When Sc2Pt2GeSi3 (Cm) is calculated with r²SCAN, the K0 is 137 GPa.

We ran r²SCAN on TaNb2Mo5 (I4/mmm) (-1.5% biaxial strain in the (001) plane, other dimensions held) and found that its lowest zone-center optical phonon frequency (negative if imaginary) is 135.5 cm-1.

We ran r²SCAN on La2RhPt (P21/m) and found that its electric field gradient Vzz at Rh is 4.96 ×10²¹ V/m² and its Rh-site field-gradient asymmetry parameter is 0.89.

We ran r²SCAN on Ru5AuAl6 (Immm) and found that its σ_abs/V for a small spherical nanoparticle in water at λ = 400–700 nm is 16 μm²/μm³ and its σ_abs/V for a small spherical nanoparticle in water at λ = 700–1350 nm is 11 μm²/μm³.

When Sc₄As₃S (Cmmm) is calculated with isotropic Eliashberg theory in r²SCAN, the superconducting transition temperature from isotropic Eliashberg theory is 0.0 K.

When Ca₂RhSn₂ (C2/m) is calculated with r²SCAN, the elastic stiffness C11 is 85.3 GPa, the elastic stiffness C12 is 38.9 GPa, the elastic stiffness C13 is 42.1 GPa, the elastic stiffness C22 is 98.2 GPa, the elastic stiffness C23 is 47.1 GPa and the elastic stiffness C33 is 91.3 GPa.

We ran r²SCAN on YB (P4/mmm) and found that its Y 4d electron count per atom (filled states) is 2.0, its barycentre of the filled part of the Y 4d band referenced to the Fermi energy is -1.74 eV, its B 2p electron count per atom (filled states) is 2.5 and its barycentre of the filled part of the B 2p band referenced to the Fermi energy is -3.17 eV.

We ran QSGW with the vertex on Li₂MoO₃(TeO₃) (P2₁/c) (at the r²SCAN equilibrium geometry) and found that its calculated VBM–CBM gap is 5.77 eV.